Computed values

At the r2SCAN shifted to the HSE06 gap+SOC level, Bi₃SeCl₇ (space group P3m1, trigonal) shows a refractive index extrapolated to infinite wavelength of 2.31, a high-frequency relative permittivity of 5.35, an index of refraction n for 589 nm light of 2.52, a long-wavelength birefringence of 0.115, a birefringence Δn at 589 nm of 0.170 and a photon energy at which the direct absorption coefficient reaches 1 μm⁻¹ of 2.75 eV.
At the DFT-r2SCAN level, Ca₂Rh₂ZnSn₃ (space group Cm, monoclinic) shows a bulk modulus B_0 of 70 GPa.
At the PET-OMat-S (machine-learned potential) level, As on the Te site (next to 1 In and 2 Sc) in ScInTe₃ (space group Cc, monoclinic) (site fraction 1/18) (remark: doubtful: it includes the strain energy of another functional's geometry) shows a ΔE_sub of 1.3 eV.
According to DFT-r2SCAN, Mg₂RhSi₂ (space group C2/m, monoclinic) has a product of resistivity and electron mean free path along the least favourable axis of 31.4 ×10⁻¹⁶ Ω m².
At the r2SCAN+rVV10 level, amorphous Hf65Sc35 oxynitride with 50% N (remark: a learned potential made the glass) shows a density of 8.14 g/cm³.
According to DFT-HSE06, Ti₂N₂Se (space group P-3m1, trigonal) has an average volume per atom of 13 A^3/atom.
According to DFT-r2SCAN, CsPd(SO₄)₂ (space group P-1, triclinic) has a Pd magnetic moment of 0.37 Bohr magnetons.
At the DFT-r2SCAN level, Nb₂MnFe₅B₂ (space group P4/mbm, tetragonal) shows a highest spin moment in any atom-centred sphere of 2.78 Bohr magnetons, a mean spin splitting ⟨ΔE_s⟩ of the filled bands (topmost 1 eV) of 0.022 eV, an average spin splitting in the lowest 1 eV of unoccupied states of 0.029 eV and an energy difference E_non-AM − E_AM between the most stable non-altermagnetic and altermagnetic orders of 0.3 meV per magnetic atom.